compound, space group, case, functional, maximum first-shell bond length around nitrogen [Å], volume change [%]
C6Al2Cl10N2S4, "P-1, No. 2", at 2 GPa, r2SCAN+D3(BJ), 1.338, -10.46